Simulation summary

PBEsol+DMFT gives Hf2TiTaN (P4/mmm) a coefficient of the T-linear term in the electronic heat capacity of 7.505 mJ/(mol K²).

DFT (r2SCAN) gives YIr2P2 (P4/nmm) an energy above the hull (EAH) of 54 meV atom⁻¹, a crystal binding energy relative to isolated atoms of 6.13 eV atom⁻¹, a total DOS at the Fermi energy of 0.31 per eV per atom, a bare Sommerfeld coefficient of 3.70 mJ/(mol K²), a mass density of 11.08 g/cc and a heat of formation with spin-orbit effects included of -1.083 eV atom⁻¹.

DFT (r2SCAN) predicts that MgInAlF6 (P312) has a 50 K vibrational entropy of 31.5 J/(mol K), a 100 K vibrational entropy of 75.6 J/(mol K), a 200 K vibrational entropy of 156.6 J/(mol K), a 298 K vibrational entropy of 223.2 J/(mol K), a 600 K vibrational entropy of 362.7 J/(mol K) and a 1000 K vibrational entropy of 473.4 J/(mol K).

DFT (r2SCAN) predicts that LaNiRh2Ga4 (R-3m) has an energy above the hull (EAH) of 58 meV atom⁻¹, a crystal binding energy relative to isolated atoms of 4.52 eV atom⁻¹, a total DOS at the Fermi energy of 0.45 per eV per atom, a bare Sommerfeld coefficient of 8.48 mJ/(mol K²) and a mass density of 8.35 g/cc.

DFT (r2SCAN) gives Rh2TaGe (Cmcm) an energy above the hull (EAH) of 69 meV atom⁻¹, a crystal binding energy relative to isolated atoms of 6.23 eV atom⁻¹, a total DOS at the Fermi energy of 0.33 per eV per atom, a bare Sommerfeld coefficient of 3.08 mJ/(mol K²), a mass density of 12.55 g/cc and a heat of formation with spin-orbit effects included of -0.548 eV atom⁻¹.

DFT (r2SCAN) gives Hf4NbIn3 (P4/mmm) an energy above the hull (EAH) of 69 meV atom⁻¹, a crystal binding energy relative to isolated atoms of 5.04 eV atom⁻¹, a total DOS at the Fermi energy of 0.55 per eV per atom, a bare Sommerfeld coefficient of 10.40 mJ/(mol K²), a mass density of 11.24 g/cc and a heat of formation with spin-orbit effects included of -0.160 eV atom⁻¹.

DFT (r2SCAN) gives Hf2CrB6 (P6/mmm) an energy above the hull (EAH) of 57 meV atom⁻¹, a crystal binding energy relative to isolated atoms of 6.70 eV atom⁻¹, a total DOS at the Fermi energy of 0.13 per eV per atom, a bare Sommerfeld coefficient of 2.79 mJ/(mol K²), a mass density of 9.37 g/cc and a heat of formation with spin-orbit effects included of -0.773 eV atom⁻¹.

r2SCAN+U gives Sr6FeIr2O12 (C2/m) an isochoric heat capacity CV at T = 50 K of 90 J/(mol K), an isochoric heat capacity CV at T = 100 K of 227 J/(mol K), an isochoric heat capacity CV at T = 200 K of 374 J/(mol K), an isochoric heat capacity CV at T = 298 K of 437 J/(mol K), an isochoric heat capacity CV at T = 600 K of 498 J/(mol K) and an isochoric heat capacity CV at T = 1000 K of 514 J/(mol K).

r2SCAN+rVV10 gives amorphous Zn0.48Ge0.3Ga0.22O1.41 (remark: a learned potential made the glass) a phonon contribution to the entropy at room temperature of 2.51 k_B per atom and a vibrational zero-point energy of 68.6 meV atom⁻¹.

r2SCAN+rVV10 gives Ca2ZrSe4 (Pbam) an isochoric heat capacity CV at T = 50 K of 60.2 J/(mol K), an isochoric heat capacity CV at T = 100 K of 121.8 J/(mol K), an isochoric heat capacity CV at T = 200 K of 157.5 J/(mol K), an isochoric heat capacity CV at T = 298 K of 166.6 J/(mol K), an isochoric heat capacity CV at T = 600 K of 172.9 J/(mol K) and an isochoric heat capacity CV at T = 1000 K of 173.6 J/(mol K).

DFT (r2SCAN) gives Zr5In (Cmmm) an energy above the hull (EAH) of 30 meV atom⁻¹, a crystal binding energy relative to isolated atoms of 5.31 eV atom⁻¹, a total DOS at the Fermi energy of 1.19 per eV per atom, a bare Sommerfeld coefficient of 16.80 mJ/(mol K²) and a mass density of 6.94 g/cc.

PET-MAD, harmonic, at constant volume, on a structure that the potential relaxed and DFT didn't predicts that RuSnSi2As5 (Pca21) has a harmonic heat capacity at 298 K by a learned potential of 204.3 J/(mol K).

PBEsol+DMFT predicts that L11 PdPt (R-3m) has a coefficient of the T-linear term in the electronic heat capacity of 8.358 mJ/(mol K²).

DFT (r2SCAN) gives MgPdAg14 (Amm2) an energy above the hull (EAH) of 31 meV atom⁻¹, a crystal binding energy relative to isolated atoms of 2.93 eV atom⁻¹, a total DOS at the Fermi energy of 0.21 per eV per atom, a bare Sommerfeld coefficient of 7.8 mJ/(mol K²) and a mass density of 9.94 g/cc.

DFT (r2SCAN) predicts that V12Au3Al (Pmmm) has an energy above the hull (EAH) of 15 meV atom⁻¹, a crystal binding energy relative to isolated atoms of 4.52 eV atom⁻¹, a total DOS at the Fermi energy of 1.00 per eV per atom, a bare Sommerfeld coefficient of 37.6 mJ/(mol K²), a mass density of 8.86 g/cc and a heat of formation with spin-orbit effects included of -0.174 eV atom⁻¹.

first-order quasi-harmonic phonons in HSE06 (with r2SCAN's k-mesh correction) predicts that CaTi2O5 (Pmmn) has an average linear thermal expansion coefficient at room temperature (HSE06) of 10.5 10⁻⁶/K, a linear expansion coefficient α averaged over 300–1000 K with the HSE06 hybrid functional of 11.9 10⁻⁶/K, a thermodynamic Grüneisen parameter at room temperature calculated with the HSE06 hybrid functional of 0.84, a rate of pressure rise with temperature at constant volume (HSE06, 300 K) of 1.96 MPa/K, a KR (300 K, HSE06) of 62.3 GPa and a constant-pressure heat capacity Cp at room temperature (HSE06) of 148.8 J/(mol K).

DFT (r2SCAN) gives Ag2CuInSe4 (I-42m) an energy above the hull (EAH) of 96 meV atom⁻¹, a crystal binding energy relative to isolated atoms of 3.02 eV atom⁻¹, a total DOS at the Fermi energy of 0.50 per eV per atom, a bare Sommerfeld coefficient of 9.44 mJ/(mol K²) and a mass density of 6.43 g/cc.

DFT (r2SCAN) predicts that Sc(H2PO4)3 (R3c) has an isochoric heat capacity CV at T = 50 K of 66 J/(mol K), an isochoric heat capacity CV at T = 100 K of 130 J/(mol K), an isochoric heat capacity CV at T = 200 K of 227 J/(mol K), an isochoric heat capacity CV at T = 298 K of 297 J/(mol K), an isochoric heat capacity CV at T = 600 K of 414 J/(mol K) and an isochoric heat capacity CV at T = 1000 K of 471 J/(mol K).

PBEsol+DMFT gives Hf2Ti2PdCu (Cmm2) ((2,2) superlattice) a coefficient of the T-linear term in the electronic heat capacity of 8.604 mJ/(mol K²).

DFT (r2SCAN) predicts that SrPt2Sb2 (P21/m) has an energy above the hull (EAH) of 0.0 meV atom⁻¹, a crystal binding energy relative to isolated atoms of 4.51 eV atom⁻¹, a total DOS at the Fermi energy of 0.45 per eV per atom, a bare Sommerfeld coefficient of 5.30 mJ/(mol K²), a mass density of 10.24 g/cc and a heat of formation with spin-orbit effects included of -0.829 eV atom⁻¹. Measurements on SrPt2Sb2 (possible derivative of CaBe2Ge2 type, structure unresolved) find a Sommerfeld coefficient of 9.2 mJ/(mol K²) (polycrystal, specific heat).

DFT (r2SCAN) gives TaMo3B2C2 (Amm2) an energy above the hull (EAH) of 34 meV atom⁻¹, a crystal binding energy relative to isolated atoms of 7.02 eV atom⁻¹, a total DOS at the Fermi energy of 0.25 per eV per atom, a bare Sommerfeld coefficient of 4.72 mJ/(mol K²), a mass density of 10.15 g/cc and a heat of formation with spin-orbit effects included of -0.462 eV atom⁻¹.

DFT (r2SCAN) predicts that Cu5AlSi2 (Pbam) has an energy above the hull (EAH) of 91 meV atom⁻¹, a crystal binding energy relative to isolated atoms of 4.09 eV atom⁻¹, a total DOS at the Fermi energy of 0.26 per eV per atom, a bare Sommerfeld coefficient of 4.96 mJ/(mol K²) and a mass density of 6.83 g/cc.

DFT (r2SCAN) predicts that Gd2Re3B6 (C2/c) has an energy above the hull (EAH) of 0.0 meV atom⁻¹, a crystal binding energy relative to isolated atoms of 6.72 eV atom⁻¹, a total DOS at the Fermi energy of 0.36 per eV per atom, a bare Sommerfeld coefficient of 9.5 mJ/(mol K²), a mass density of 11.73 g/cc and a heat of formation with spin-orbit effects included of -0.539 eV atom⁻¹.

DFT (r2SCAN) predicts that NiTi4S8 (C2/m) has an energy above the hull (EAH) of 0.0 meV atom⁻¹, a crystal binding energy relative to isolated atoms of 5.04 eV atom⁻¹, a total DOS at the Fermi energy of 0.33 per eV per atom, a bare Sommerfeld coefficient of 10.0 mJ/(mol K²) and a mass density of 3.67 g/cc.

DFT (r2SCAN) predicts that TiCrSi (Pnma) has an energy above the hull (EAH) of 10 meV atom⁻¹, a crystal binding energy relative to isolated atoms of 4.82 eV atom⁻¹, a total DOS at the Fermi energy of 0.52 per eV per atom, a bare Sommerfeld coefficient of 3.69 mJ/(mol K²) and a mass density of 5.01 g/cc.

DFT (r2SCAN) predicts that SrRu3Sn6 (Cmcm) has an energy above the hull (EAH) of 4 meV atom⁻¹, a crystal binding energy relative to isolated atoms of 4.31 eV atom⁻¹, a total DOS at the Fermi energy of 0.42 per eV per atom, a bare Sommerfeld coefficient of 10.0 mJ/(mol K²), a mass density of 7.85 g/cc and a heat of formation with spin-orbit effects included of -0.279 eV atom⁻¹.

r2SCAN+rVV10, quasi-harmonic to first order, at constant pressure, with the electrons' part, if any gives cesium telluride (Cs2Te) (Fm-3m) a heat capacity at constant pressure at room temperature (r2SCAN) of 76.2 J/(mol K).

r2SCAN+rVV10 gives Y7SbAs5 (Cmcm) an energy above the hull (EAH) of 7 meV atom⁻¹, a crystal binding energy relative to isolated atoms of 5.36 eV atom⁻¹, a total DOS at the Fermi energy of 0.28 per eV per atom, a bare Sommerfeld coefficient of 8.7 mJ/(mol K²), a mass density of 5.52 g/cc and a heat of formation with spin-orbit effects included of -1.632 eV atom⁻¹.

PBEsol+DMFT gives a (100) film of CaFeC (about 12 Å thick (on the ordered crystal's own axes)) a coefficient of the T-linear term in the electronic heat capacity of 3.828 mJ/(mol K²).

DFT (r2SCAN) predicts that pyrite-type cadmium peroxide (CdO2) has a 50 K vibrational entropy of 6.6 J/(mol K), a 100 K vibrational entropy of 21.3 J/(mol K), a 200 K vibrational entropy of 49.8 J/(mol K), a 298 K vibrational entropy of 72.3 J/(mol K), a 600 K vibrational entropy of 118.2 J/(mol K) and a 1000 K vibrational entropy of 155.1 J/(mol K).

PET-OMAD-S (machine-learned potential) gives B2CTe (I-42d) an entropy at 298.15 K of 52.32 J/(mol K).

PBEsol+DMFT gives Hf4NbMo (Cmmm) a coefficient of the T-linear term in the electronic heat capacity of 16.608 mJ/(mol K²).